Nb2Ta2CN3 (P3m1), on the lattice of Nb2Mo2CN3
functional: PBEsol+DMFT
electronic heat capacity coefficient γ: 9.552 mJ/(mol K²)

niobium gallium carbide MAX phase (Nb2GaC) (P6_3/mmc, No. 194), +1.2% biaxial strain in the (11-20) plane
functional: PBEsol+DMFT
electronic heat capacity coefficient γ: 4.536 mJ/(mol K²)

monoclinic vanadium titanium carbide (VTi5C6) (C2/m, No. 12), +1.5% biaxial strain in the (100) plane, other dimensions held
functional: PBEsol+DMFT
electronic heat capacity coefficient γ: 8.33 mJ/(mol K²)

trigonal tungsten molybdenum oxide (WMo2O8) (P-3m1, No. 164)
functional: PBEsol+DMFT
electronic heat capacity coefficient γ: 8.00 mJ/(mol K²)

rhombohedral intermetallic Ti2Mo5 (R-3m, No. 166), (0001) face, 12.7 Å film
functional: PBEsol+DMFT
electronic heat capacity coefficient γ: 20.937 mJ/(mol K²)

hexagonal intermetallic TiCoAl (P-62m, No. 189), (10-10) face, 8.0 Å film
functional: PBEsol+DMFT
electronic heat capacity coefficient γ: 9.255 mJ/(mol K²)

hexagonal intermetallic CoNiCu2 (P-6m2, No. 187)
functional: PBEsol+DMFT
electronic heat capacity coefficient γ: 42.68 mJ/(mol K²)

Co3Ni3Sn2 (R3m)
functional: PBEsol+DMFT
electronic heat capacity coefficient γ: 26.856 mJ/(mol K²)

tetragonal dysprosium rhodium silicide (DyRh2Si2) (I4/mmm, No. 139)
functional: PBEsol+DMFT
electronic heat capacity coefficient γ: 5.810 mJ/(mol K²)

orthorhombic calcium nickel phosphide (CaNi2P2) (Fmmm, No. 69), on the lattice of SmNi2P2
functional: PBEsol+DMFT
electronic heat capacity coefficient γ: 5.785 mJ/(mol K²)

rhombohedral VSiC2 (R3m, No. 160)
functional: PBEsol+DMFT
electronic heat capacity coefficient γ: 6.216 mJ/(mol K²)

V5Mo7 (C2/m), (100) surface, 6.5 Å film
functional: PBEsol+DMFT
electronic heat capacity coefficient γ: 45.44 mJ/(mol K²)

V2O (P-3m1)
functional: PBEsol+DMFT
electronic heat capacity coefficient γ: 6.858 mJ/(mol K²)

hexagonal intermetallic Co3Pd (P-6m2, No. 187)
functional: PBEsol+DMFT
electronic heat capacity coefficient γ: 84.52 mJ/(mol K²)

tetragonal tantalum niobium silicide (TaNb2Si2) (P4/mbm, No. 127)
functional: PBEsol+DMFT
electronic heat capacity coefficient γ: 8.430 mJ/(mol K²)

intermetallic TiPdIn, (10-10) slab, about 8 Å thick
functional: PBEsol+DMFT
electronic heat capacity coefficient γ: 14.451 mJ/(mol K²)

hexagonal intermetallic Ba4Co2AuZn (P-6m2, No. 187), on the lattice of Ba4Rh2AuZn
functional: PBEsol+DMFT
electronic heat capacity coefficient γ: 50.960 mJ/(mol K²)

orthorhombic intermetallic YCoAl2 (Cmcm, No. 63)
functional: PBEsol+DMFT
electronic heat capacity coefficient γ: 9.364 mJ/(mol K²)

Nb4W5 (I4/mmm)
functional: PBEsol+DMFT
electronic heat capacity coefficient γ: 12.258 mJ/(mol K²)

cubic tantalum nickel silicide (TaNiSi) (F-43m, No. 216)
functional: PBEsol+DMFT
electronic heat capacity coefficient γ: 5.292 mJ/(mol K²)

monoclinic La3Fe6SiGe2 (C2/m, No. 12)
functional: PBEsol+DMFT
electronic heat capacity coefficient γ: 272.9 mJ/(mol K²)

tetragonal intermetallic Co2PtNi (P4/mmm, No. 123), -1.6% biaxial strain in the (001) plane
functional: PBEsol+DMFT
electronic heat capacity coefficient γ: 96.04 mJ/(mol K²)

trigonal intermetallic Rh4NiCu5 (P3m1, No. 156), -1% biaxial strain in the (0001) plane
functional: PBEsol+DMFT
electronic heat capacity coefficient γ: 44.05 mJ/(mol K²)

rhombohedral intermetallic CoAl4 (R-3m, No. 166)
functional: PBEsol+DMFT
electronic heat capacity coefficient γ: 13.020 mJ/(mol K²)